DFT results

Rb12BaSn5I12 (P3m1) (wavelength: 555, thickness: 200) was studied in r2SCAN meta-GGA, where its redness a* equals 0.00, its yellowness b* equals 21, its chroma C* equals 21, its share of sunlight that a flat surface absorbs equals 69 %, its transmittance of daylight through a film 200 nm thick equals 4 % and its width of the hyperbolic range of photon energy equals 0.06 eV.